Simulation summary

BiCdS2Br (C2/m); r2SCAN with spin–orbit coupling; Seebeck coefficient along the maximum-conductivity direction at zero doping and T = 900 K: -521 μV/K; intrinsic Seebeck coefficient along the second most conductive axis at 900 K: 877 μV/K; undoped Seebeck coefficient along the third-best conducting direction at 900 K: 374 μV/K
Bi4Ti3O12 (Pc), Ti on Bi's site, site 2a at 0.45 0.25 0.74; r2SCAN with HSE06 band edges; zero-phonon energy for hole capture at a centre of charge 0: 2.95 eV; E_rel (h⁺ capture at q = 0): 0.84 eV; average phonon energy for hole capture in charge state 0: 66 meV; HR factor S, lower limit (h⁺ capture, charge state 0): 12.7; peak photon energy emitted if hole capture by the 0 charge state is radiative: 2.10 eV
RuPtNiAl (F-43m); PBEsol; lattice parameter a: 5.974 Å; mass density: 11.89 g/cm3; mean nearest-neighbour distance: 2.587 Å
ordered Hg0.5Zn0.5S (Pmn21); SevenNet-l3i5 (machine-learned potential); G_H: 19.25 GPa; Hill Young's modulus E_H: 51.89 GPa; VRH Poisson's ratio: 0.348; longitudinal sound velocity v_l (polycrystalline): 3.752 km s⁻¹; transverse elastic wave velocity in the polycrystal: 1.813 km s⁻¹; Θ_D (elastic): 212.1 K
eta-AuSn4 (Ccce), (010)-oriented surface, thickness t = 11.7 Å; HSE06 (remark: doubtful: it includes the strain energy of another functional's geometry); γ_surf: 0.41 J/m^2
NiCN2 (nickel carbodiimide) (Cmcm); PBEsol+SOC; calculated E_g: 0.22 eV
BaLaAgS3 (Pnma); r2SCAN+rVV10; u_rms(Ag) along a at 298 K: 0.107 Å; rms displacement of Ag along the b axis at 298 K: 0.115 Å; u_rms of Ag along c at 298 K: 0.121 Å; u_rms(Ba) along a at 298 K: 0.140 Å; rms displacement of Ba along the b axis at 298 K: 0.091 Å; u_rms of Ba along c at 298 K: 0.098 Å
Bi25VO40 (C2); r²SCAN; bismuth 6s occupation number per atom: 1.7; Bi 6s-band center vs. VBM (occupied states): -8.57 eV; bismuth 6p occupation number per atom: 1.4; Bi 6p-band center vs. VBM (occupied states): -3.77 eV; vanadium 3d occupation number per atom: 3.0; V 3d-band center vs. VBM (occupied states): -3.85 eV